NiGaCrO4 (Imma) was studied in r²SCAN+U, where its unit cell volume (28 atoms) equals 283.1 Å³.
Within DFT (PBEsol), Cr4AgZnTe8 (No. 216) is found to have a unit cell volume of 1426 Å³, a number of formula units Z of 4 and a volume per atom of 25.46 Å³.
Within DFT (r2SCAN), Na2Y14IrO14I19 (No. 2) is found to have a unit cell volume of 1332 Å³, a number of atoms in the cell of 50 and a volume per atom of 26.63 Å³.
Fe3Co (P4/nmm) was studied in DFT (r2SCAN), where its conventional cell volume (8 atoms) equals 92.40 Å³.
Mn2Hg2SeTe3 (No. 156) was studied in DFT (r2SCAN) (remark: not the ground state), where its volume of the conventional unit cell equals 258.9 Å³ and its number of formula units Z equals 1.
Within DFT (r2SCAN), vacancy-ordered double perovskite Cs2TeBr6 is found to have a cell volume V of 1354 Å³ and a number of formula units Z of 4.
PtPdTe2S2 (P2/m) was studied in DFT (PBEsol), where its conventional cell volume equals 126.1 Å³ and its number of atoms in the cell equals 6.
MgZnTeSe (No. 160) was studied in DFT (PBEsol), where its volume of the conventional unit cell (hexagonal axes) equals 328.2 Å³ and its number of atoms in the cell equals 12.
Within DFT (r2SCAN), TiMoH4 (No. 123) is found to have a volume of the conventional unit cell of 42.48 Å³ and a number of atoms in the cell of 6.
SnGe2STe2 (No. 8) was studied in DFT (r2SCAN), where its volume of the unit cell equals 331.7 Å³ and its number of formula units Z equals 2.
Ti3MoC2Se2 (No. 11) was studied in DFT (PBE), where its unit cell volume (16 atoms) equals 217.4 Å³.
Within r²SCAN+D3(BJ), C10H15N3O8 (No. 1) is found to have a volume of the conventional unit cell (36 atoms) of 301.6 Å³.
LiZr3Te6 (No. 164) was studied in rev-vdW-DF2, where its conventional cell volume (Z = 1) equals 278.1 Å³.
Within hybrid DFT (HSE06), ZrTa2O7 (No. 205) is found to have a unit-cell volume (Z = 4) of 790.8 Å³ and a volume per atom of 19.77 Å³.
Within DFT (r2SCAN), Sn2Te5 (C2/m) is found to have a unit cell volume of 467.0 Å³ and a number of atoms in the cell of 14.
CsPbF3 (R3c) was studied in SevenNet-0 (machine-learned potential) (remark: doubtful), where its unit-cell volume (hexagonal axes, 30 atoms) equals 693.8 Å³ and its volume per atom equals 23.13 Å³.